{"formula": "HKMG stack (ZrN gate, 2.3 nm HfO2, 0.7 nm SiO2 interlayer) with 2 Al at the cap plane, 3 atom(s) missing from the O plane, 4 missing from the contact plane and 2 O present in the second plane", "xc": "VASP (PBE)", "Vth [V]": 0.289, "channel charge density [10¹²/cm²]": 5.65, "effective work function (EWF) [eV]": 4.50}
{"formula": "HKMG stack (TiC gate, 1.8 nm HfO2 HK, 0.4 nm SiO2 IL, contact plane containing 4 Hf, O plane containing 2 N)", "xc": "VASP (PBE)", "Vth [V]": -0.0583, "channel charge density [10¹²/cm²]": 16.3, "effective work function (EWF) [eV]": 4.13}